Computed values

## MgTe₃Zn₂(0 1 0) surface in Cc
RPBE results
remark: relaxed again to a volume 9% larger than its try's
E_ads(C) from RPBE: 5.28 eV

## Heusler Co₂FeGe(1 1 0) surface in Fm3̄m, slab: large
RPBE results
E_ads(C) from RPBE: 1.77 eV
E_ads(O) from RPBE: 0.03 eV
difference in energy of adsorption (C minus O) at the GGA-RPBE level: 1.73 eV

## Ag₂HgSeSiTe₃(0 1 0) surface in Cm
RPBE results
remark: relaxed again to an a axis 7% longer than its try's
E_ads(C) from RPBE: 4.30 eV